Formula  Space group  System  Functional  Remark  Result
Li2ScIO6  R3, rhombohedral  nitrogen on the oxygen site (N_O), Wyckoff 9b, (x, y, z) = (0.01, 0.38, 0.45)  r²SCAN with HSE06 band edges  -  zero-phonon energy for hole capture at a centre of charge -1 2.77 eV; relaxation energy for hole capture in charge state -1 1.19 eV; average phonon energy for hole capture in charge state -1 63 meV; HR factor S, lower limit (h⁺ capture, charge state -1) 18.9; classical barrier ΔEb for non-radiative hole capture in the -1 charge state 0.52 eV; peak emission energy Eem for hole capture at charge -1 (if radiative) 1.58 eV
nordenskiöldine (CaSn(BO3)2)  -  vacant boron site (Va_B)  r²SCAN with HSE06 band edges  further charges may be stable  zero-phonon energy for electron capture at a centre of charge +1 3.19 eV; dFC (electron capture, initial charge state +1) 2.64 eV; average phonon energy ⟨ħω⟩ for electron trapping at a defect of charge +1 47 meV; lower bound on the Huang–Rhys factor S for electron capture in charge state +1 56.5; classical barrier for nonradiative electron capture in the +1 charge state 0.03 eV
Ga2Si2O7  P21/c, monoclinic  oxygen interstitial (O_i)  r²SCAN with HSE06 band edges  further charges may be stable  zero-phonon energy for hole capture at a centre of charge -2 3.01 eV; classical barrier ΔEb for non-radiative hole capture in the -2 charge state 0.33 eV
Y2ZnO4  C2/m, monoclinic  magnesium on the yttrium site (Mg_Y), Wyckoff site 4i, x = 0.11, y = 0, z = 0.45  r²SCAN with HSE06 band edges  -  zero-phonon energy for electron capture at a centre of charge 0 3.45 eV; dFC (electron capture, initial charge state 0) 1.47 eV; average phonon energy ⟨ħω⟩ for electron trapping at a defect of charge 0 56 meV; lower bound on the Huang–Rhys factor S for electron capture in charge state 0 26.3; classical barrier for nonradiative electron capture in the 0 charge state 0.66 eV; PL band maximum ħω_max for radiative capture of a CBM electron in charge state 0 1.98 eV
LuNbO4  P2/c  Zr on Lu's site  r²SCAN with HSE06 band edges  further charges may be stable  zero-phonon energy for hole capture at a centre of charge 0 4.07 eV; relaxation energy for hole capture in charge state 0 0.78 eV; average phonon energy for hole capture in charge state 0 79 meV; HR factor S, lower limit (h⁺ capture, charge state 0) 9.9; classical barrier ΔEb for non-radiative hole capture in the 0 charge state 3.45 eV; peak emission energy Eem for hole capture at charge 0 (if radiative) 3.29 eV
C4H5AgN2  P21/c, monoclinic  vacant hydrogen site (Va_H), 4e site (0.16, 0.48, 0.11)  r²SCAN+rVV10 with HSE06 band edges  -  zero-phonon energy for hole capture at a centre of charge -1 3.27 eV; relaxation energy for hole capture in charge state -1 0.33 eV; average phonon energy for hole capture in charge state -1 91 meV; classical barrier ΔEb for non-radiative hole capture in the -1 charge state 6.59 eV; peak emission energy Eem for hole capture at charge -1 (if radiative) 2.94 eV; full width at half maximum of the emission band at 300 K for hole capture at charge -1 0.42 eV
CsScMo2O8  P-3m1, trigonal  barium on the cesium site (Ba_Cs)  r²SCAN with HSE06 band edges  further charges may be stable  zero-phonon energy for hole capture at a centre of charge 0 3.89 eV; relaxation energy for hole capture in charge state 0 1.16 eV; average phonon energy for hole capture in charge state 0 84 meV; classical barrier ΔEb for non-radiative hole capture in the 0 charge state 1.60 eV; peak emission energy Eem for hole capture at charge 0 (if radiative) 2.73 eV; full width at half maximum of the emission band at 300 K for hole capture at charge 0 0.76 eV
SrPTe3  P21/c  Sr vacancy  r²SCAN+rVV10 with HSE06 band edges  further charges may be stable  zero-phonon energy for electron capture at a centre of charge -1 1.16 eV; dFC (electron capture, initial charge state -1) 0.51 eV; average phonon energy ⟨ħω⟩ for electron trapping at a defect of charge -1 17 meV; lower bound on the Huang–Rhys factor S for electron capture in charge state -1 30.9; classical barrier for nonradiative electron capture in the -1 charge state 0.21 eV; PL band maximum ħω_max for radiative capture of a CBM electron in charge state -1 0.65 eV
C18H18Br2N2  P21/c, monoclinic  sulfur on the nitrogen site (S_N)  r²SCAN+rVV10 with HSE06 band edges  Its formation energy is below zero at every Fermi level, so either the crystal takes up this defect in bulk, or a competing phase that would limit it isn't listed  zero-phonon energy for electron capture at a centre of charge +1 2.78 eV; dFC (electron capture, initial charge state +1) 0.24 eV; average phonon energy ⟨ħω⟩ for electron trapping at a defect of charge +1 76 meV; PL band maximum ħω_max for radiative capture of a CBM electron in charge state +1 2.54 eV; FWHM at 300 K of the luminescence from electron capture by a centre of charge +1 0.33 eV
CsSbF6  R-3, rhombohedral  molybdenum on the antimony site (Mo_Sb)  r²SCAN with HSE06 band edges  -  zero-phonon energy for hole capture at a centre of charge 0 4.18 eV; relaxation energy for hole capture in charge state 0 1.14 eV; average phonon energy for hole capture in charge state 0 65 meV; classical barrier ΔEb for non-radiative hole capture in the 0 charge state 2.03 eV; peak emission energy Eem for hole capture at charge 0 (if radiative) 3.04 eV; full width at half maximum of the emission band at 300 K for hole capture at charge 0 0.69 eV
Mg2OSe  Pmmn, orthorhombic  hydrogen at an interstitial site (H_i)  r²SCAN with HSE06 band edges  -  zero-phonon energy for electron capture at a centre of charge 0 1.84 eV; dFC (electron capture, initial charge state 0) 1.26 eV; average phonon energy ⟨ħω⟩ for electron trapping at a defect of charge 0 34 meV; lower bound on the Huang–Rhys factor S for electron capture in charge state 0 36.5; classical barrier for nonradiative electron capture in the 0 charge state 0.07 eV
anatase TiO2  -  magnesium at an interstitial site (Mg_i)  DD-RSH-CAM  further charges may be stable  zero-phonon energy for hole capture at a centre of charge +1 3.97 eV; relaxation energy for hole capture in charge state +1 0.94 eV; average phonon energy for hole capture in charge state +1 94 meV; classical barrier ΔEb for non-radiative hole capture in the +1 charge state 2.45 eV; peak emission energy Eem for hole capture at charge +1 (if radiative) 3.03 eV
sillimanite (Al2SiO5)  Pnma  interstitial O  r²SCAN with HSE06 band edges  -  zero-phonon energy for electron capture at a centre of charge -1 3.56 eV; dFC (electron capture, initial charge state -1) 2.56 eV; average phonon energy ⟨ħω⟩ for electron trapping at a defect of charge -1 79 meV; lower bound on the Huang–Rhys factor S for electron capture in charge state -1 32.3; classical barrier for nonradiative electron capture in the -1 charge state 0.10 eV
NaCl-type BaTe  -  hydrogen at an interstitial site (H_i)  r²SCAN+rVV10 with HSE06 band edges  -  zero-phonon energy for electron capture at a centre of charge 0 1.34 eV
CsLiHgTe2  I-4m2  interstitial Te  r²SCAN+rVV10 with HSE06 band edges  -  zero-phonon energy for electron capture at a centre of charge +1 1.15 eV; dFC (electron capture, initial charge state +1) 0.46 eV; average phonon energy ⟨ħω⟩ for electron trapping at a defect of charge +1 15 meV; lower bound on the Huang–Rhys factor S for electron capture in charge state +1 30.6; classical barrier for nonradiative electron capture in the +1 charge state 0.25 eV; PL band maximum ħω_max for radiative capture of a CBM electron in charge state +1 0.69 eV
CoAsS  Pmn21, orthorhombic  vacant sulfur site (Va_S)  r²SCAN with HSE06 band edges  -  zero-phonon energy for electron capture at a centre of charge 0 0.58 eV; dFC (electron capture, initial charge state 0) 0.05 eV; PL band maximum ħω_max for radiative capture of a CBM electron in charge state 0 0.52 eV; FWHM at 300 K of the luminescence from electron capture by a centre of charge 0 0.12 eV
BaCu2Se2  Pnma  Ni on Cu's site, site 4c at 0.08 0.25 0.46  r²SCAN with HSE06 band edges  -  zero-phonon energy for hole capture at a centre of charge -1 1.14 eV; relaxation energy for hole capture in charge state -1 0.17 eV; average phonon energy for hole capture in charge state -1 15 meV; HR factor S, lower limit (h⁺ capture, charge state -1) 11.8; classical barrier ΔEb for non-radiative hole capture in the -1 charge state 1.35 eV; peak emission energy Eem for hole capture at charge -1 (if radiative) 0.97 eV
PrInO3  Pnma  Fe on In's site  r²SCAN with HSE06 band edges  -  zero-phonon energy for electron capture at a centre of charge +1 2.82 eV
pyrope garnet Mg3Al2Si3O12  -  manganese on the magnesium site (Mn_Mg)  r²SCAN with HSE06 band edges  Its formation energy is below zero at every Fermi level, so either the crystal takes up this defect in bulk, or a competing phase that would limit it isn't listed  zero-phonon energy for electron capture at a centre of charge +1 4.92 eV; dFC (electron capture, initial charge state +1) 1.56 eV; average phonon energy ⟨ħω⟩ for electron trapping at a defect of charge +1 74 meV; lower bound on the Huang–Rhys factor S for electron capture in charge state +1 21.1; classical barrier for nonradiative electron capture in the +1 charge state 1.81 eV; PL band maximum ħω_max for radiative capture of a CBM electron in charge state +1 3.36 eV
ordered Mg0.5Cd0.5Se  R3m, rhombohedral  vacant selenium site (Va_Se), crystallographic site 3a located at 0, 0, 0.88  r²SCAN+rVV10 with HSE06 band edges  -  zero-phonon energy for hole capture at a centre of charge +1 1.48 eV; average phonon energy for hole capture in charge state +1 11 meV; classical barrier ΔEb for non-radiative hole capture in the +1 charge state 0.03 eV
BaB2Se6  Cmce, orthorhombic  phosphorus on the selenium site (P_Se), 16g (0.21, 0.19, 0.59)  r²SCAN with HSE06 band edges  -  zero-phonon energy for electron capture at a centre of charge 0 1.57 eV; dFC (electron capture, initial charge state 0) 0.60 eV; average phonon energy ⟨ħω⟩ for electron trapping at a defect of charge 0 29 meV; classical barrier for nonradiative electron capture in the 0 charge state 0.39 eV; PL band maximum ħω_max for radiative capture of a CBM electron in charge state 0 0.96 eV; FWHM at 300 K of the luminescence from electron capture by a centre of charge 0 0.44 eV
Li2In2SiSe6  Cc  Li vacancy, site 4a at 0 0.1 0  r²SCAN+rVV10 with HSE06 band edges  further charges may be stable  zero-phonon energy for electron capture at a centre of charge 0 1.85 eV; dFC (electron capture, initial charge state 0) 0.82 eV; average phonon energy ⟨ħω⟩ for electron trapping at a defect of charge 0 19 meV; lower bound on the Huang–Rhys factor S for electron capture in charge state 0 43.5; classical barrier for nonradiative electron capture in the 0 charge state 0.32 eV; PL band maximum ħω_max for radiative capture of a CBM electron in charge state 0 1.02 eV
Au3ScO6  P-1, triclinic  chlorine on the oxygen site (Cl_O), Wyckoff site 2i, x = 0.24, y = 0.69, z = 0.15  r²SCAN with HSE06 band edges  -  zero-phonon energy for hole capture at a centre of charge 0 1.72 eV; relaxation energy for hole capture in charge state 0 0.33 eV; average phonon energy for hole capture in charge state 0 58 meV; peak emission energy Eem for hole capture at charge 0 (if radiative) 1.39 eV
La3ZnAlS7  P63, hexagonal  magnesium on the aluminum site (Mg_Al)  r²SCAN with HSE06 band edges  -  zero-phonon energy for electron capture at a centre of charge 0 2.82 eV; dFC (electron capture, initial charge state 0) 0.54 eV; average phonon energy ⟨ħω⟩ for electron trapping at a defect of charge 0 29 meV; lower bound on the Huang–Rhys factor S for electron capture in charge state 0 18.6; classical barrier for nonradiative electron capture in the 0 charge state 2.40 eV; PL band maximum ħω_max for radiative capture of a CBM electron in charge state 0 2.28 eV
8H-SiC  -  boron on the carbon site (B_C), 2b site (1/3, 2/3, 0.22)  HSE06  -  zero-phonon energy for electron capture at a centre of charge 0 1.92 eV; dFC (electron capture, initial charge state 0) 0.49 eV; average phonon energy ⟨ħω⟩ for electron trapping at a defect of charge 0 91 meV; lower bound on the Huang–Rhys factor S for electron capture in charge state 0 5.3; classical barrier for nonradiative electron capture in the 0 charge state 1.05 eV; PL band maximum ħω_max for radiative capture of a CBM electron in charge state 0 1.43 eV
maricite-type AgMgVO4  -  vacant magnesium site (Va_Mg)  r²SCAN with HSE06 band edges  further charges may be stable  zero-phonon energy for electron capture at a centre of charge -1 2.73 eV; dFC (electron capture, initial charge state -1) 0.68 eV; average phonon energy ⟨ħω⟩ for electron trapping at a defect of charge -1 63 meV; classical barrier for nonradiative electron capture in the -1 charge state 1.54 eV; PL band maximum ħω_max for radiative capture of a CBM electron in charge state -1 2.05 eV; FWHM at 300 K of the luminescence from electron capture by a centre of charge -1 0.53 eV
Ruddlesden–Popper Ba3Sn2O7  -  potassium on the barium site (K_Ba), 4e site (0, 0, 0.19)  r²SCAN with HSE06 band edges  further charges may be stable  zero-phonon energy for electron capture at a centre of charge 0 2.77 eV; dFC (electron capture, initial charge state 0) 0.84 eV; average phonon energy ⟨ħω⟩ for electron trapping at a defect of charge 0 47 meV; lower bound on the Huang–Rhys factor S for electron capture in charge state 0 18.0; classical barrier for nonradiative electron capture in the 0 charge state 1.10 eV; PL band maximum ħω_max for radiative capture of a CBM electron in charge state 0 1.92 eV
monoclinic WO3  P21/c, monoclinic  oxygen interstitial (O_i)  r²SCAN with HSE06 band edges  further charges may be stable  zero-phonon energy for hole capture at a centre of charge 0 1.59 eV; relaxation energy for hole capture in charge state 0 1.18 eV; average phonon energy for hole capture in charge state 0 38 meV; HR factor S, lower limit (h⁺ capture, charge state 0) 31.3; classical barrier ΔEb for non-radiative hole capture in the 0 charge state 0.04 eV
ordered Hg0.75Zn0.25S  P-43m, cubic  sulfur on the zinc site (S_Zn)  r²SCAN+rVV10 with HSE06 band edges  -  zero-phonon energy for hole capture at a centre of charge 0 0.64 eV; relaxation energy for hole capture in charge state 0 0.41 eV
Hf3O3N2  Cmcm, orthorhombic  chlorine on the oxygen site (Cl_O), on the 8f position with (x, y, z) = (0, 0.04, 0.12)  r²SCAN with HSE06 band edges  -  zero-phonon energy for hole capture at a centre of charge 0 3.61 eV; relaxation energy for hole capture in charge state 0 1.02 eV; average phonon energy for hole capture in charge state 0 45 meV; HR factor S, lower limit (h⁺ capture, charge state 0) 22.7; classical barrier ΔEb for non-radiative hole capture in the 0 charge state 1.64 eV; peak emission energy Eem for hole capture at charge 0 (if radiative) 2.59 eV
takedaite (Ca3(BO3)2)  -  nitrogen on the oxygen site (N_O)  r²SCAN with HSE06 band edges  -  zero-phonon energy for electron capture at a centre of charge 0 3.95 eV; dFC (electron capture, initial charge state 0) 1.16 eV; average phonon energy ⟨ħω⟩ for electron trapping at a defect of charge 0 84 meV; lower bound on the Huang–Rhys factor S for electron capture in charge state 0 13.8; classical barrier for nonradiative electron capture in the 0 charge state 1.68 eV; PL band maximum ħω_max for radiative capture of a CBM electron in charge state 0 2.79 eV
clinoenstatite (MgSiO3)  -  lithium on the magnesium site (Li_Mg), 4e site (0.24, 0.01, 0.46)  HSE06  further charges may be stable  zero-phonon energy for electron capture at a centre of charge 0 5.69 eV; dFC (electron capture, initial charge state 0) 1.47 eV; average phonon energy ⟨ħω⟩ for electron trapping at a defect of charge 0 85 meV; lower bound on the Huang–Rhys factor S for electron capture in charge state 0 17.3; classical barrier for nonradiative electron capture in the 0 charge state 3.03 eV; PL band maximum ħω_max for radiative capture of a CBM electron in charge state 0 4.22 eV